First-principles data

tetragonal Li5Tl4Ag4Zn2In5S20 in I-4, no. 82; r²SCAN+rVV10; net moment: 0.00 μB/formula unit
rhombohedral Ca2Pt3Ga in R-3m, no. 166; r²SCAN; total magnetic moment per formula unit: 0.00 μB
Zn2OSe in I-42d; r²SCAN; total spin moment: 0.00 μB/formula unit
orthorhombic NaBaB6Se in C222_1, no. 20; r²SCAN; net magnetic moment: 0.00 μB/formula unit
tetragonal Ni2MnGe in I4/mmm, no. 139; r²SCAN; total magnetic moment per formula unit: 4.86 μ_B
Zn2Mn2N in Cmmm; AM05; total spin moment: 0.00 μB per formula unit
orthorhombic Mg4Rh3PtGa in Amm2, no. 38; r²SCAN; net magnetic moment: 0.00 μB/formula unit
monoclinic KHg2Cl5 in P2_1/m, no. 11; r²SCAN+rVV10; total magnetic moment per formula unit: 0.00 μ_B
monoclinic Pb8Ti15SiO48 in Cm, no. 8; B3LYP; net magnetic moment: 0.00 μB per formula unit
tetragonal Ba2Rh4Sb3As in P-4m2, no. 115; r²SCAN; total magnetic moment per formula unit: 0.72 μB
Co3RuGeSi3 in R3; PW91 (remark: another spin order may be lower); magnetic moment: 0.95 μB per formula unit
PtCr2O6 in P42/mnm; r²SCAN; magnetic moment: 4.00 μB/formula unit
orthorhombic AgS in Cmce, no. 64; r²SCAN+rVV10; magnetic moment: 0.00 μB per formula unit
Co3Si4O12 in C2; r²SCAN+U; net moment: 0.00 μB/formula unit
orthorhombic AgNpO4 in Pbcm, no. 57; r²SCAN; total magnetic moment: 0.00 μB/formula unit
cubic Sr2RuTlO6 in Fm-3m, no. 225; LDA (VWN) (remark: not the ground state); magnetic moment per formula unit: 2.94 μB
monoclinic RhCo2Pt2 in C2/m, no. 12; GGA-PBEsol (remark: another spin order may be lower); net magnetic moment: 4.80 μB per formula unit
tetragonal rubidium hexafluorobismuthate in P4_2/mcm, no. 132; PBE0; magnetic moment: 0.00 μB/formula unit
tetragonal CrAu2Ni in I-4m2, no. 119; OFR2; total magnetic moment: 0.00 μB/formula unit
monoclinic InNbO3 in C2/m, no. 12; r²SCAN; magnetic moment: 0.00 μB/formula unit
MnSnF6 in P-1; GGA-PBEsol (remark: not the ground state); total magnetization: 5.00 μB per formula unit
monoclinic MnGa2S2O2 in C2, no. 5; mBJ (remark: not the ground state); net moment per formula unit: 5.00 μB
RbCdAs in P-6m2; r²SCAN; net moment: 0.00 μB/formula unit
monoclinic Ti2W in P2_1/m, no. 11; r²SCAN; total magnetization: 0.5 μB per formula unit
tetragonal VIr4 in I4/m, no. 87; GGA-PBE; total magnetic moment per formula unit: 0.00 μ_B
MgIr2Se4 in Fd-3m; r²SCAN; total spin moment: 0.00 μB per formula unit
cubic MoInF6 in Fm-3m, no. 225; GGA-PBEsol; total spin moment: 3.00 μB per formula unit
cubic Cs2LiScBr6 in Fm-3m, no. 225; r²SCAN; total magnetic moment per formula unit: 0.00 μB
orthorhombic Li3AgO2 in Iba2, no. 45; r²SCAN; magnetic moment: 0.00 μB per formula unit
calcium chromite spinel; r²SCAN; magnetic moment per formula unit: 0.00 μB
tetragonal W3Fe5 in P4/mmm, no. 123; r²SCAN-L (remark: another spin order may be lower); magnetic moment per formula unit: 9.70 μB
GdBiV6O18 in P1; r²SCAN (remark: the magnetic order is undecided); total magnetic moment per formula unit: 7.00 μB